DFT results

HSE06 hybrid DFT gives HfZr₃Zn₄ [Im-3m, #229] (remark: without LO-TO splitting) an ω_max(Γ) of 256 cm^-1.

DFT-LDA gives Ti₂GeN [R-3m, #166] (remark: without LO-TO splitting) an ω_max(Γ) of 635 cm^-1.

r2SCAN meta-GGA predicts that Rh₃PtAl₄ [Pmmm, #47] (remark: without LO-TO splitting) has an ω_max(Γ) of 337 cm^-1.

HSE06 hybrid DFT gives YNi₃Cu₂ [P6/mmm, #191] (remark: without LO-TO splitting) an ω_max(Γ) of 301 cm^-1.

SevenNet-0 (machine-learned potential) predicts that Ir₇Ga [Fm-3m, #225] (remark: without LO-TO splitting) has an ω_max(Γ) of 137 cm^-1.

DFT (PBEsol) gives MgPb₃SnTe₅ [R3m, #160] (remark: without LO-TO splitting) an ω_max(Γ) of 199 cm^-1.

PET-OMAD-S (machine-learned potential) predicts that Ta4Nb4NiPd3 [I4mm] (at 1.5 GPa) (remark: without LO-TO splitting) has an ω_max(Γ) of 226 cm^-1.

SevenNet-l3i5 (machine-learned potential) gives MnCoP₄ [P2/m, #10] (on the lattice of MnRuP4) (remark: without LO-TO splitting) an ω_max(Γ) of 372 cm^-1.

r2SCAN meta-GGA predicts that CoPt₂Ni₂ [I4mm, #107] (remark: without LO-TO splitting) has an ω_max(Γ) of 255 cm^-1.

PET-MAD-S 1.6 (machine-learned potential) predicts that Sc₂BiSe [R-3m, #166] (on the lattice of In2BiSe) (remark: without LO-TO splitting) has an ω_max(Γ) of 140 cm^-1.

MACE-MPA-0 (machine-learned potential) gives Ti₃Cu₄ [I4/mmm, #139] (+1% uniaxial strain along [001], other dimensions held) (remark: without LO-TO splitting) an ω_max(Γ) of 279 cm^-1.

r2SCAN meta-GGA predicts that Ba₃La₄O₉ [R3, #146] (remark: without LO-TO splitting) has an ω_max(Γ) of 595 cm^-1.